Computed values

r²SCAN gives SrCaTi2Ge2O10 (P21) (at 600 K) a wavenumber below which modes carry 50% of the heat in a polycrystal with 100 nm grains of 81 cm-1 and a wavenumber below which modes carry 90% of the heat in a polycrystal with 100 nm grains of 531 cm-1.
r²SCAN+rVV10 predicts that Zn2Pd3Mg3 (Immm, no. 71) has an electronic DOS in a window of about ±0.4 eV centered on the Fermi energy of 0.244 states/eV per atom.